Simulation summary

GdYSc₄Al₄ in P-42₁m, tetragonal; r²SCAN; unit cell volume (Z = 2): 454.2 Å³
Au₂CuGe₃ in P-3m1, trigonal; r2SCAN+D3(BJ); unit cell volume: 213.7 Å³; number of atoms in the cell: 12; volume per atom: 17.81 Å³